formula  symmetry  system  theory  remark  result  expt.
Sc₃PdO  I4/mcm  -  DFT-r2SCAN  -  D_calc 5.22 g/cm3  -
Sc3CoNiPt  I4/mmm  -  DFT-PBEsol  -  D_calc 7.846 g/cm3; mean nearest-neighbor separation 2.720 angstrom; lattice parameter a 4.467 angstrom; unit-cell parameter c 18.98 angstrom; average distance between Ni and its 8 nearest neighbours 2.758 angstrom; average distance between Pt and its 8 nearest neighbours 2.758 angstrom  -
Rb₄Ge₃SiTe₆  P2₁  -  r2SCAN+rVV10  -  D_calc 4.34 g/cm3; formation energy with respect to competing phases 156 meV per atom; cohesive energy (E_coh) 3.03 eV/atom  -
PaOI₃  Pnma  -  r2SCAN+rVV10  -  D_calc 6.00 g/cm3; formation energy with respect to competing phases -28 meV per atom; cohesive energy (E_coh) 4.71 eV/atom  -
LaBi2  C2/m  -  DFT-r2SCAN  -  D_calc 9.43 g/cm3; formation energy with respect to competing phases 11 meV per atom; cohesive energy (E_coh) 3.70 eV/atom; electronic DOS g(EF) 0.40 per eV per atom  -
CsC₂N₃  Pbcm  -  DFT-r2SCAN  -  D_calc 2.65 g/cm3; formation energy with respect to competing phases 124 meV per atom; cohesive energy (E_coh) 5.17 eV/atom  -
ErBi₁₇Sc₆O₃₆  P1  spin polarization neglected  r2SCANh  -  D_calc 7.96 g/cm3  -
P₂O₂Te  Pna2₁  -  r2SCAN+rVV10  -  D_calc 3.62 g/cm3; formation energy with respect to competing phases 96 meV per atom; cohesive energy (E_coh) 4.17 eV/atom  -
CuHgSBr  Pmma  -  r2SCAN+rVV10  -  D_calc 6.65 g/cm3  CuHgSBr (orthorhombic): density 6.62 g/cm³ (203 K, calculated from X-ray cell)
In₃Ga₂As₂Sb₃  C2  -  DFT-r2SCAN  -  D_calc 5.559 g/cm3; mean nearest-neighbor separation 2.580 angstrom; lattice parameter a 13.86 angstrom; unit-cell edge length b 6.216 angstrom; unit-cell parameter c 9.766 angstrom; interaxial angle β in the conventional cell 134.8 °  -
MgScNb₂N₅  Cm  -  DFT-r2SCAN  -  D_calc 5.07 g/cm3; cohesive energy (E_coh) 6.06 eV/atom  -
HT-TbTiGe  -  -  DFT-r2SCAN  -  D_calc 7.28 g/cm3; formation energy with respect to competing phases -52 meV per atom; electronic DOS g(EF) 0.45 per eV per atom  -
Al₂Hf₃N₅  P3m1  -  DFT-r2SCAN  -  D_calc 9.67 g/cm3; formation energy with respect to competing phases 186 meV per atom; cohesive energy (E_coh) 6.64 eV/atom; electronic DOS g(EF) 0.26 per eV per atom  -
Bi₂₃MoAs₈Se₂₄  Cm  -  r2SCAN+rVV10  -  D_calc 7.44 g/cm3; formation energy with respect to competing phases 83 meV per atom; cohesive energy (E_coh) 3.01 eV/atom  -
amorphous Si90Al10 oxide  -  -  r2SCAN+rVV10  a learned potential made the glass  material density 2.28 g/cm3  -
CsNdTe₂  Fd-3m  -  vdW-DF-cx  -  D_calc 5.49 g/cm3; formation energy with respect to competing phases 61 meV per atom  -